Computed values

With OFR2, we obtain for Ag3CdGa2Te6 in Pm a formation energy of -0.23 eV/atom.
Calculations on Fe2Rh5Pd in I4/mmm with r2SCAN yield a formation energy of -0.09 eV/atom.
With r2SCAN, we obtain for TaV2Mo3 in P4/mmm a formation energy of -0.12 eV/atom.
With r2SCAN+D3(BJ), we obtain for ordered AlP0.2As0.2Sb0.6 in Imm2 (remark: doubtful: it includes the strain energy of another functional's geometry) a formation energy of -0.35 eV/atom.
With r2SCAN+rVV10, we obtain for RbZnI3 in Cmc21 a formation energy of -1.09 eV/atom.
With SevenNet-l3i5 (machine-learned potential), we obtain for Ga2S2Te in Immm a formation energy of -0.35 eV/atom.
Calculations on TiHfCN in R3m with HSE06 (remark: doubtful: it includes the strain energy of another functional's geometry) yield a formation energy of -1.49 eV/atom.
With r2SCAN, we obtain for CeAg2UO2Te2 in P4mm a formation energy of -1.88 eV/atom.